1. Na2Te (Fm-3m): r2SCAN+rVV10 bulk modulus 22 GPa
2. Si5Sn (P2/m, No. 10): LDA bulk modulus 84 GPa
3. GeO24P6Ta3 (R3, No. 146): r2SCAN bulk modulus 67 GPa
4. FeTaO4 (iron(III) tantalate) (I4_1/a, No. 88): r2SCAN bulk modulus 231 GPa
5. CsCuGeS4 (P42/mnm): r2SCAN bulk modulus 14 GPa
6. Pt3B (Cm): r2SCAN bulk modulus 242 GPa
7. Ca2O8Ta2V (C2/c, No. 15): r2SCAN+U bulk modulus 129 GPa
8. Zr2Pd4Pt (C2/m): r2SCAN bulk modulus 180 GPa
9. PdRhSn4Sr2 (Amm2, No. 38): r2SCAN bulk modulus 59 GPa
10. Ba2BiBr (R-3m, No. 166): HSE06 bulk modulus 20 GPa
11. Mn3O8Te2 (C2/c, No. 15): r2SCAN+U+rVV10 bulk modulus 55 GPa
12. BiCu3O2(SeO3)2Br (Pmmn): r2SCAN+rVV10 bulk modulus 70 GPa
13. CrMoN4Ti2 (R3m, No. 160): MACE-MPA-0 (machine-learned potential) bulk modulus 260 GPa
14. CaMg3O4 (Cmmm, No. 65): r2SCAN bulk modulus 149 GPa
15. Ca2O6ScTa (P2_1/m, No. 11): r2SCAN bulk modulus 166 GPa
16. Ge2LaNiRu (I-4m2, No. 119): r2SCAN bulk modulus 118 GPa
17. FeGeMnV (F-43m, No. 216): r2SCAN bulk modulus 258 GPa
18. O8V3Zn2 (P6_3mc, No. 186): r2SCAN+U bulk modulus 163 GPa
19. Ag2In2S5Zn (Cm, No. 8): r2SCAN bulk modulus 62 GPa
20. CrLaOSe2 (C2/m, No. 12): r2SCAN bulk modulus 95 GPa
21. HLaS (P-6m2, No. 187): PET-OMat-S (machine-learned potential) bulk modulus 80 GPa
22. CrRhTi2 (Fm-3m, No. 225): r2SCAN bulk modulus 158 GPa
23. Cd16S15 (I-43m): r2SCAN+rVV10 bulk modulus 55 GPa
24. AlCoMg2 (P6_3/mmc, No. 194): HISS bulk modulus 79 GPa
25. BaGeTe4Tl2 (P-42_1c, No. 114): r2SCAN bulk modulus 21 GPa
26. BaZn2Sn2 (I4/mmm): r2SCAN bulk modulus 50 GPa
27. Nb3SnTa4 (P4/mmm, No. 123): r2SCAN bulk modulus 181 GPa
28. Ir2Mg3RhSn3 (P-62m, No. 189): r2SCAN bulk modulus 118 GPa
29. AgLa3O6 (P2/m, No. 10): r2SCAN bulk modulus 121 GPa
30. Cl2F16O8Pb9 (R-3, No. 148): r2SCAN+rVV10 bulk modulus 47 GPa
31. HfMoSi2Zr (Cmmm, No. 65): PBEsol bulk modulus 180 GPa
32. Nb5Mn (P4/mmm): r2SCAN bulk modulus 144 GPa